According to DFT (r2SCAN), FeNi<sub>2</sub>S<sub>4</sub> [C2/m] (in the FeNi<sub>2</sub>Se<sub>4</sub> lattice) has a minimum optical phonon frequency ω<sub>min</sub> at the Γ point (imaginary modes negative) of 45.69 cm⁻¹.
According to DFT (r2SCAN), Nb<sub>13</sub>Au<sub>3</sub> [Pmmm] has a CIELAB lightness L* of 85, a colour parameter a* of 0.00, a colour coordinate b* of 2 and a chroma in the CIE L*a*b* colour space of 2.
At the DFT (r2SCAN) level, Ba2In4Ga3Sn [P-4m2] shows a distance between the nearest indium and gallium atoms of 2.70 Å, a distance between the nearest indium and tin atoms of 2.91 Å and a distance between the nearest barium and indium atoms of 3.72 Å.
At the r²SCAN+rVV10 level, C11H11N3O2 [P-1] shows an average electron effective mass of 7.30 m_e.
According to DFT (r2SCAN), AgScHfS<sub>4</sub> [Imma] has an EFG V<sub>zz</sub> (Ag) of 0.86 ×10²¹ V/m², a quadrupole asymmetry parameter for silver of 0.85, an EFG V<sub>zz</sub> (Sc) of 1.07 ×10²¹ V/m², a quadrupole asymmetry parameter for scandium of 0.79, a size of the Sc NMR quadrupolar coupling C<sub>Q</sub> of 5.70 MHz and a maximum scandium nuclear quadrupole resonance (NQR) frequency of 1.14 MHz.
At the DFT (r2SCAN) level, YAgTe2O8 [I-4] (at 600 K) shows an a-axis lattice thermal conductivity of 1.5 W/m·K, a phonon thermal conductivity along b of 1.5 W/m·K and a lattice thermal conductivity along the c axis of 1.2 W/m·K.
At the r²SCAN+rVV10 with HSE06 band edges level, P42/nmc ZrO2(001) on Pnma CsPbBr3(010) shows an E<sub>v</sub>(ZrO<sub>2</sub>) - E<sub>v</sub>(CsPbBr<sub>3</sub>) of -2.54 eV and an E<sub>c</sub>(ZrO<sub>2</sub>) - E<sub>c</sub>(CsPbBr<sub>3</sub>) of 1.49 eV.
According to DFT (r2SCAN), TiAuIn [F-43m] has a m*<sub>DOS</sub> (electrons) of 1.8 m_e, an electron effective density of states (Nc) at room temperature of 6e+19 cm^-3, an energy separation to the next conduction band of 0.34 eV, a hole effective mass m<sub>h</sub>* of 1.7 m_e, a DOS effective mass m*<sub>DOS</sub> (holes) of 6.4 m_e and a hole effective density of states (Nv) at room temperature of 4e+20 cm^-3.
At the DFT (r2SCAN) level, La2Pt3AuSn4 [P-4m2] shows a reflectance (λ = 450 nm) of 39 %, a reflectance (λ = 550 nm) of 51 %, a reflectance (λ = 633 nm) of 51 % and a reflectance (λ = 650 nm) of 51 %.
At the DFT (r2SCAN) level, Au<sub>2</sub>InAl<sub>2</sub> [P6<sub>3</sub>/mmc] shows an EFG V<sub>zz</sub> (In) of 5.27 ×10²¹ V/m², a quadrupole asymmetry parameter for indium of 0.00, a size of the In NMR quadrupolar coupling C<sub>Q</sub> of 98.5 MHz, a maximum indium nuclear quadrupole resonance (NQR) frequency of 16.4 MHz, an EFG V<sub>zz</sub> (Al) of -0.85 ×10²¹ V/m² and a quadrupole asymmetry parameter for aluminum of 0.00.
At the r²SCAN+rVV10 level, KAgThCl6 [P-31c] shows an energy offset between the first and second valence bands of 0.00 eV.
According to DFT (r2SCAN), CsRbPtF6 [P-31c] has an E<sub>hull</sub> of 58 meV per atom, a cohesive energy E<sub>c</sub> of 3.72 eV per atom, a density ρ of 4.55 g/cc and a SOC-corrected formation energy of -2.356 eV per atom.
At the LAK level, NaBiS<sub>2</sub> [Cmmm] shows an average electron effective mass of 0.17 m_e.
At the DFT (r2SCAN) level, Yb<sub>2</sub>Ni<sub>12</sub>P<sub>7</sub> [P-6] shows a ρλ along the worst axis of 28.1 ×10⁻¹⁶ Ω m².
According to DFT (r2SCAN), BaGeIrO<sub>6</sub> [P312] has a mean Ba on-site force constant of 81 N/m, a mean Ge on-site force constant of 361 N/m, a mean Ir on-site force constant of 757 N/m and a mean O on-site force constant of 228 N/m.
According to DFT (r2SCAN), RbBaGaF<sub>6</sub> [P-31c] has a distance between the nearest gallium and fluorine atoms of 1.90 Å, a distance between the nearest barium and fluorine atoms of 2.67 Å and a distance between the nearest rubidium and fluorine atoms of 2.73 Å.